Computed values

LDA run on Ga2Al2AsP3 in Pm finished: unit cell volume = 165.0 Å³, number of formula units Z = 1
r2SCAN+U run on NaGaTiO4 in Pmmn finished: cell volume = 341.3 Å³, number of atoms in the cell = 28
PBE run on MgVO(PO4) in C2/c finished: cell volume (32 atoms) = 361.0 Å³
PBEsol run on Zn2SnSiN4 in Pmn21 finished: conventional cell volume = 187.3 Å³, number of formula units Z = 2
r2SCANh run on CaZn15S16 in Pm finished: conventional cell volume = 644.8 Å³, number of formula units Z = 1
PET-OMat-S (machine-learned potential) run on AlGaSSe2 in P1 finished: cell volume (20 atoms) = 569.3 Å³, volume per atom = 28.47 Å³
LDA run on 1T-PtSe2 finished: conventional cell volume = 57.57 Å³, number of atoms in the cell = 3, volume per atom = 19.19 Å³
PBEsol run on YB in Cmcm finished: volume of the unit cell (8 atoms) = 142.1 Å³
r2SCAN run on Co2IrPd2 in Immm finished: volume of the unit cell (10 atoms) = 135.1 Å³
PBEsol run on MgAgCuIn in F-43m finished: unit-cell volume (16 atoms) = 271.2 Å³
PBEsol run on KBr2 in C2/m finished: conventional cell volume (12 atoms) = 483.3 Å³
r2SCAN run on NaAuF2 in R-3m finished: unit cell volume (hexagonal axes) = 179.3 Å³, number of formula units Z = 3
r2SCAN+U run on CaNiTeO6 in P312 finished: cell volume (Z = 1) = 109.4 Å³
MACE-MPA-0 (machine-learned potential) run on CuPtNiGa in F-43m finished: unit cell volume (Z = 4) = 210.7 Å³, volume per atom = 13.17 Å³
r2SCAN+SOC run on La3Se2SF3 in R32 finished: unit-cell volume (hexagonal axes, Z = 3) = 564.8 Å³
PBEsol run on W2C in Pbcn finished: unit cell volume (12 atoms) = 147.6 Å³
HSE06 run on P4N6O in Pnnm finished: volume of the unit cell (22 atoms) = 286.6 Å³, volume per atom = 13.03 Å³
r2SCAN run on Ta5Pt in Cmmm finished: volume of the unit cell = 208.9 Å³, number of formula units Z = 2
PBEsol run on Pt7Sn in Fm-3m finished: unit cell volume = 497.5 Å³, number of atoms in the cell = 32
r2SCAN run on Y6Co4AgAu in I4/mmm (remark: doubtful) finished: unit-cell volume (Z = 2) = 500.9 Å³, volume per atom = 20.87 Å³
PET-MAD-S 1.6 (machine-learned potential) run on SrPd in C2/m finished: unit cell volume = 270.8 Å³, number of formula units Z = 4, volume per atom = 33.85 Å³
LDA run on HgF2 in P42/mnm (remark: doubtful: it relaxed to a cell whose proportions differ from the given one's by over 8%) finished: cell volume (6 atoms) = 92.94 Å³, volume per atom = 15.49 Å³
r2SCAN+rVV10 run on MgBiPo in R-3m finished: cell volume (hexagonal axes, 18 atoms) = 638.8 Å³
PBEsol run on In2AlAsSb2 in P3m1 finished: volume of the conventional unit cell (Z = 1) = 183.1 Å³, volume per atom = 30.51 Å³